{"compound": "delta-gallium(II) selenide", "method": "rev-vdW-DF2", "conventional cell volume (Z = 8) [Å³]": 399.4}